Calculated properties

| crystal | symmetry | theory | result |
|---|---|---|---|
| TiGe | Cmmm | DFT (PBEsol) | conventional cell volume 62.25 Å³; number of atoms in the cell 4; volume per atom 15.56 Å³ |
| Hg7O6Cl2 | C2 | r2SCAN+D4 | conventional cell volume 557.7 Å³; number of atoms in the cell 30; volume per atom 18.59 Å³ |
| monopotassium sulfate (KHSO4) | Pna2_1 | r2SCAN meta-GGA | conventional cell volume (28 atoms) 372.7 Å³ |
| Co3Ga2In2 | R-3m | PET-OMat-S (machine-learned potential) | conventional cell volume (hexagonal axes, Z = 3) 321.7 Å³ |
| Zn3MoN4 | Pmn21 | r2SCAN+SOC | conventional cell volume 193.5 Å³; number of atoms in the cell 16 |
| Hf2TiS6 | P-3m1 | MACE-MPA-0+D3(BJ) (machine-learned potential) | conventional cell volume 186.6 Å³; number of formula units Z 1 |
| ordered BeTe0.75Se0.25 | P-4m2 | r2SCAN meta-GGA | conventional cell volume 169.8 Å³; number of atoms in the cell 8; volume per atom 21.22 Å³ |
| Sr2Au4Ga3Al | P-4m2 | r2SCAN meta-GGA | conventional cell volume 213.2 Å³; number of formula units Z 1 |